Computed values

r2SCAN+rVV10 run on As2 K2 V1 (space group Ibam) finished: molar heat capacity at constant volume at 50 K = 49.5 J/(mol K), molar heat capacity at constant volume at 100 K = 87.5 J/(mol K), molar heat capacity at constant volume at 200 K = 111.5 J/(mol K), molar heat capacity at constant volume at 298 K = 118.5 J/(mol K), molar heat capacity at constant volume at 600 K = 123.0 J/(mol K), molar heat capacity at constant volume at 1000 K = 124.0 J/(mol K)
r2SCAN+U run on F4 Mn1 Tl1 (space group C2/c) finished: molar heat capacity at constant volume at 50 K = 43.8 J/(mol K), molar heat capacity at constant volume at 100 K = 78.0 J/(mol K), molar heat capacity at constant volume at 200 K = 114.0 J/(mol K), molar heat capacity at constant volume at 298 K = 129.6 J/(mol K), molar heat capacity at constant volume at 600 K = 144.0 J/(mol K), molar heat capacity at constant volume at 1000 K = 147.6 J/(mol K)
r2SCAN+U run on Tm2Mn2O7 (space group Fd-3m) finished: molar heat capacity at constant volume at 50 K = 29 J/(mol K), molar heat capacity at constant volume at 100 K = 73 J/(mol K), molar heat capacity at constant volume at 200 K = 155 J/(mol K), molar heat capacity at constant volume at 298 K = 204 J/(mol K), molar heat capacity at constant volume at 600 K = 252 J/(mol K), molar heat capacity at constant volume at 1000 K = 266 J/(mol K)
r2SCAN+rVV10 run on Bi2 O4 Zn1 (space group C2/m) finished: molar heat capacity at constant volume at 50 K = 42.0 J/(mol K), molar heat capacity at constant volume at 100 K = 78.4 J/(mol K), molar heat capacity at constant volume at 200 K = 126.0 J/(mol K), molar heat capacity at constant volume at 298 K = 147.7 J/(mol K), molar heat capacity at constant volume at 600 K = 166.6 J/(mol K), molar heat capacity at constant volume at 1000 K = 171.5 J/(mol K)
r²SCAN run on C1 Cl1 La2 N3 (space group Cmmm) finished: molar heat capacity at constant volume at 50 K = 33.6 J/(mol K), molar heat capacity at constant volume at 100 K = 75.6 J/(mol K), molar heat capacity at constant volume at 200 K = 116.2 J/(mol K), molar heat capacity at constant volume at 298 K = 135.1 J/(mol K), molar heat capacity at constant volume at 600 K = 156.1 J/(mol K), molar heat capacity at constant volume at 1000 K = 165.9 J/(mol K)
r2SCAN+rVV10 run on La4 N2 Te3 (space group Pnma) finished: molar heat capacity at constant volume at 50 K = 90.9 J/(mol K), molar heat capacity at constant volume at 100 K = 149.4 J/(mol K), molar heat capacity at constant volume at 200 K = 190.8 J/(mol K), molar heat capacity at constant volume at 298 K = 207.0 J/(mol K), molar heat capacity at constant volume at 600 K = 219.6 J/(mol K), molar heat capacity at constant volume at 1000 K = 222.3 J/(mol K)
r²SCAN run on Pt (space group Fm-3m) finished: molar heat capacity at constant volume at 50 K = 11.2 J/(mol K), molar heat capacity at constant volume at 100 K = 19.6 J/(mol K), molar heat capacity at constant volume at 200 K = 23.4 J/(mol K), molar heat capacity at constant volume at 298 K = 24.2 J/(mol K), molar heat capacity at constant volume at 600 K = 24.8 J/(mol K), molar heat capacity at constant volume at 1000 K = 24.9 J/(mol K) [expt.: heat capacity 25.4 J/(mol K) (face centered cubic, 298 K)]
r2SCAN+U run on Mn1 Mo1 O6 Sr2 (space group I4/m) finished: molar heat capacity at constant volume at 50 K = 36 J/(mol K), molar heat capacity at constant volume at 100 K = 95 J/(mol K), molar heat capacity at constant volume at 200 K = 168 J/(mol K), molar heat capacity at constant volume at 298 K = 202 J/(mol K), molar heat capacity at constant volume at 600 K = 235 J/(mol K), molar heat capacity at constant volume at 1000 K = 244 J/(mol K)
r²SCAN run on As1 Cu3 Se4 (space group I-42m) finished: molar heat capacity at constant volume at 50 K = 73.6 J/(mol K), molar heat capacity at constant volume at 100 K = 140.0 J/(mol K), molar heat capacity at constant volume at 200 K = 180.8 J/(mol K), molar heat capacity at constant volume at 298 K = 190.4 J/(mol K), molar heat capacity at constant volume at 600 K = 197.6 J/(mol K), molar heat capacity at constant volume at 1000 K = 198.4 J/(mol K)
r²SCAN run on F1 La3 N4 Si1 (space group Pnma) finished: molar heat capacity at constant volume at 50 K = 38.7 J/(mol K), molar heat capacity at constant volume at 100 K = 92.7 J/(mol K), molar heat capacity at constant volume at 200 K = 148.5 J/(mol K), molar heat capacity at constant volume at 298 K = 177.3 J/(mol K), molar heat capacity at constant volume at 600 K = 208.8 J/(mol K), molar heat capacity at constant volume at 1000 K = 218.7 J/(mol K)
r2SCAN+U+rVV10 run on Ni(H2PO4)2·2H2O (space group P21/c) finished: molar heat capacity at constant volume at 50 K = 40 J/(mol K), molar heat capacity at constant volume at 100 K = 99 J/(mol K), molar heat capacity at constant volume at 200 K = 189 J/(mol K), molar heat capacity at constant volume at 298 K = 254 J/(mol K), molar heat capacity at constant volume at 600 K = 370 J/(mol K), molar heat capacity at constant volume at 1000 K = 435 J/(mol K)
r²SCAN run on Cs2HAsO4·2H2O (space group P2_1/c) finished: molar heat capacity at constant volume at 50 K = 77 J/(mol K), molar heat capacity at constant volume at 100 K = 125 J/(mol K), molar heat capacity at constant volume at 200 K = 175 J/(mol K), molar heat capacity at constant volume at 298 K = 209 J/(mol K), molar heat capacity at constant volume at 600 K = 266 J/(mol K), molar heat capacity at constant volume at 1000 K = 298 J/(mol K)
r²SCAN run on K6 O7 Si2 (space group P2_1/c) finished: molar heat capacity at constant volume at 50 K = 80 J/(mol K), molar heat capacity at constant volume at 100 K = 172 J/(mol K), molar heat capacity at constant volume at 200 K = 255 J/(mol K), molar heat capacity at constant volume at 298 K = 296 J/(mol K), molar heat capacity at constant volume at 600 K = 345 J/(mol K), molar heat capacity at constant volume at 1000 K = 363 J/(mol K)
r²SCAN run on Ca1 Ga2 O4 (space group Pna2_1) finished: molar heat capacity at constant volume at 50 K = 21.7 J/(mol K), molar heat capacity at constant volume at 100 K = 58.8 J/(mol K), molar heat capacity at constant volume at 200 K = 106.4 J/(mol K), molar heat capacity at constant volume at 298 K = 132.3 J/(mol K), molar heat capacity at constant volume at 600 K = 161.0 J/(mol K), molar heat capacity at constant volume at 1000 K = 169.4 J/(mol K)
r²SCAN run on Ca2FeN2 (space group C2/m) finished: molar heat capacity at constant volume at 50 K = 13.0 J/(mol K), molar heat capacity at constant volume at 100 K = 44.5 J/(mol K), molar heat capacity at constant volume at 200 K = 84.5 J/(mol K), molar heat capacity at constant volume at 298 K = 102.0 J/(mol K), molar heat capacity at constant volume at 600 K = 118.0 J/(mol K), molar heat capacity at constant volume at 1000 K = 122.0 J/(mol K)
r2SCAN+rVV10 run on Hg3 Mg1 Se4 (space group I-42m) finished: molar heat capacity at constant volume at 50 K = 95.2 J/(mol K), molar heat capacity at constant volume at 100 K = 148.8 J/(mol K), molar heat capacity at constant volume at 200 K = 182.4 J/(mol K), molar heat capacity at constant volume at 298 K = 191.2 J/(mol K), molar heat capacity at constant volume at 600 K = 197.6 J/(mol K), molar heat capacity at constant volume at 1000 K = 198.4 J/(mol K)